First-principles data

crystal; space group; method; volume after relaxation with a machine learning potential [Å³/atom]; ML-potential energy of formation for structures optimised with the same potential [eV atom⁻¹]; machine-learned force field energy above the hull of competing phases at MLFF-optimised geometries [meV atom⁻¹]
Al₄GeC₂; P6₃mc, no. 186; the learned potential PET-MAD, at its own relaxed structure and not DFT's; 15.11; 0.010; 145
Ba₂C₃; C2/m, no. 12; the learned potential PET-MAD, at its own relaxed structure and not DFT's; 20.38; -0.164; 6
Sc2TiSe5; C2/m; the learned potential PET-MAD, at its own relaxed structure and not DFT's; 24.24; -1.670; 58